Computed values

InB3N2As2 (P-6m2); vdW-DF3-opt1; cell volume V: 137.4 Å³; number of atoms in the cell: 8
Zn4OTe3 (P-43m); TM; unit cell volume (Z = 1): 183.3 Å³
intermetallic YbPd2Al3 (P6/mmm); PBE; volume of the unit cell: 324.2 Å³; number of formula units Z: 3
NaSb(SO4)2 (C2/m); r2SCAN; volume of the unit cell: 334.6 Å³; number of formula units Z: 2; volume per atom: 13.94 Å³
Rb2LiPS4 (Fddd); r2SCAN+rVV10; unit-cell volume (Z = 8): 1718 Å³
Ti3VAlSiC2 (P3m1); r2SCAN; unit cell volume (8 atoms): 102.5 Å³; volume per atom: 12.81 Å³
cubic tantalum monocarbide; SCAN; unit cell volume (Z = 4): 87.87 Å³
barium titanium niobium oxide Ba2TiNbO6 (P4/mmm); SevenNet-0 (machine-learned potential); conventional cell volume (10 atoms): 137.8 Å³
cobalt aluminum silicide CoAlSi (P21/m); optB86b-vdW; conventional cell volume: 81.28 Å³; number of atoms in the cell: 6; volume per atom: 13.55 Å³
beta1-Cu3Al (Fm-3m); MACE-MPA-0 (machine-learned potential); unit cell volume: 199.5 Å³; number of formula units Z: 4
rock-salt CaTe (Fm-3m); r2SCAN; conventional cell volume (Z = 4): 260.8 Å³
platinum monosilicide (P63/mmc); r2SCAN; unit cell volume (4 atoms): 63.36 Å³
intermetallic Mn2Ga5 (P4/mbm); SevenNet-0 (machine-learned potential); volume of the conventional unit cell: 208.6 Å³; number of atoms in the cell: 14; volume per atom: 14.90 Å³
intermetallic FeNi9Zn2 (P4/mmm); PBEsol; unit-cell volume (12 atoms): 129.3 Å³; volume per atom: 10.77 Å³
ScAs3S6 (P21/c); r2SCAN+rVV10; unit-cell volume (Z = 4): 933.2 Å³; volume per atom: 23.33 Å³
GeSiO4 (P-421m); CHGNet 0.3.0+D3(BJ) (machine-learned potential); cell volume V: 104.4 Å³; number of atoms in the cell: 12; volume per atom: 8.700 Å³
intermetallic Mg5Cu3 (P4/mmm); r2SCAN; unit cell volume: 135.3 Å³; number of atoms in the cell: 8
intermetallic Fe5Al3 (Cmmm); PET-OMat-S (machine-learned potential); unit cell volume: 185.8 Å³; number of formula units Z: 2
gallium aluminum phosphide GaAlP2 (P-4m2); PBEsol; unit cell volume: 81.19 Å³; number of formula units Z: 1
Mg2SiGeO6 (C2/m); rigid-ion Morse (force field); volume of the unit cell: 181.0 Å³; number of atoms in the cell: 20
niobium(V) oxychloride (Pna21); r2SCAN; unit cell volume: 502.0 Å³; number of formula units Z: 4
ScNb2Mo (Immm); PET-MAD-S 1.6 (machine-learned potential); cell volume: 148.3 Å³; number of formula units Z: 2
cesium indium zinc selenide CsInZnSe2 (Cmme); r2SCAN; cell volume V (20 atoms): 680.1 Å³
Ti3Nb3Al2C4 (P-3m1); r2SCAN; unit-cell volume: 157.0 Å³; number of atoms in the cell: 12